DFT results

Task: estimate the r2SCAN+rVV10 result for SrLaAuSe2S (Cmcm, no. 63).
Answer: electron density-of-states effective mass 0.27 m_e, effective density of states for electrons at room temperature 3.4e+18 cm⁻³, spacing of the two lowest CBs 0.46 eV, mh* 0.87 m_e, hole density-of-states effective mass 0.97 m_e and effective density of states in the valence band at room temperature 2.4e+19 cm⁻³

Task: estimate the r2SCAN+rVV10 result for KTlZrTe3 (P21/m, no. 11).
Answer: ΔHf -1.0 eV per atom

Task: estimate the r2SCAN+rVV10 shifted to the HSE06 gap result for C2H12BI3N2 (P21/m).
Answer: real part of the refractive index for E ∥ c at 589 nm 3.22, n(589 nm) for E ⊥ bc 1.73 and index of refraction along b at a wavelength of 589 nm 1.77

Q: What does r²SCAN give for Tl5SbO5 (Cmc21, no. 36)?
A: The 6s orbital population per Tl atom (occupied states) is 1.6, the VBM-referenced center of mass of the occupied Tl 6s partial DOS is -3.75 eV, the 6p orbital population per Tl atom (occupied states) is 0.8, the VBM-referenced center of mass of the occupied Tl 6p partial DOS is -2.85 eV, the 5s orbital population per Sb atom (occupied states) is 0.7 and the VBM-referenced center of mass of the occupied Sb 5s partial DOS is -8.05 eV.

Task: estimate the r²SCAN result for MgNi2In (P63/mmc).
Answer: width of the hyperbolic region 0.00 eV and mean imaginary part of the interband dielectric function from 800 to 2500 nm 20

Q: What does PET-MAD-S 1.6 (machine-learned potential) give for MoTiSiGe3 (C2, no. 5)?
A: The ΔHf is -0.3 eV per atom.

Q: What does r²SCAN give for Ca2PdSn6 (Amm2, no. 38)?
A: The width of the hyperbolic region is 0.00 eV and the mean imaginary part of the interband dielectric function from 800 to 2500 nm is 34.

Task: estimate the r²SCAN result for MgHf2Mo (P4/mmm, no. 123).
Answer: real part of the dielectric constant at a wavelength of 633 nm 0.87 and ε″(633 nm) 20

Task: estimate the r2SCAN+U result for SrFe2(P2O7)2 (P-1).
Answer: magnetic moment per atom 0.0 μB per atom

Task: estimate the r²SCAN result for Na3VO3Se (R3c).
Answer: mean Bader effective charge QB of Na 0.88 e, mean Bader effective charge QB of V 2.05 e, mean Bader effective charge QB of O -1.16 e and mean Bader effective charge QB of Se -1.19 e

Task: estimate the r²SCAN result for CsKRhF6 (P312, no. 149).
Answer: ΔHf -2.4 eV per atom

Task: estimate the r²SCAN result for ZrRuPtIn (I-4m2).
Answer: real part of the dielectric constant at a wavelength of 633 nm 12 and ε″(633 nm) 26

Task: estimate the r2SCAN+rVV10 result for Y4RhTe2Se (P2/m).
Answer: DOS at EF 0.60 per eV per atom

Task: estimate the r²SCAN result for Pd5Te6 (C2/m, no. 12).
Answer: interband ε2 at 3 eV 4.5 and interband ε2 at 5 eV 6.3

Task: estimate the r²SCAN result for Pb(N3)Cl (P21/m, no. 11).
Answer: CBM effective mass 0.80 m_e

Q: What does r2SCAN with HSE06 band edges give for a film of crystalline W3Mo on a-ZrO2, with 2 interfacial O atoms per nm² (remark: a learned potential made the glass; doubtful)?
A: The hole Schottky barrier is 3.903 eV.

Q: What does HSE06 give for NaLi2IrCl6 (R3, no. 146)?
A: The calculated Eg is 3.7 eV.

Task: estimate the r2SCAN+rVV10 with HSE06 band edges result for 6H SiC(0001)B on P63/mmc MoS2(0001).
Answer: valence band lineup (SiC measured from MoS2) -0.16 eV and conduction band lineup (SiC measured from MoS2) 1.30 eV

Task: estimate the r²SCAN result for AuInGa (F-43m, no. 216).
Answer: minimum Au–Ga interatomic distance 2.76 Å and minimum Au–In interatomic distance 2.76 Å

Q: What does r2SCAN with spin–orbit coupling give for C8H24N4P4 (I41/a)?
A: The valence-band spin splitting Δv is 0.00 meV, the VB spin-splitting coefficient α is 0.00 eV Å, the conduction band spin-splitting energy is 0.00 meV and the coefficient α of the linear-in-k spin splitting in the conduction band is 0.00 eV Å.

Q: What does PBEsol give for TiNiCuIn (F-43m, no. 216)?
A: The min. optical phonon freq. at Γ (imag. as negative) is 134.1 cm⁻¹.

Q: What does r2SCAN+rVV10 give for InAlO2 (Pna21)?
A: The mass per unit volume is 4.55 g/cm³, the decomposition energy (negative if stable) is 209 meV/atom and the E_coh per atom is 5.32 eV per atom.

Task: estimate the r2SCAN+rVV10 result for melt-quenched amorphous HfO2–Al2O3 (87 mol% HfO2, 13 mol% Al2O3) (remark: a learned potential made the glass; this method failed its lab check; its conductivities tend to be low).
Answer: κ at room temperature in the Allen-Feldman model 0.845 W/m-K and thermal diffusivity α at room temperature 0.333 mm²/s

Q: What does r2SCAN+rVV10 with HSE06 band edges give for a ZrPtGe(101) contact to Ba3SiO5(112) (remark: this method failed a lab check: a barrier's change between two metals on one substrate)?
A: The electron Schottky barrier is 2.17 eV and the hole Schottky barrier is 2.77 eV.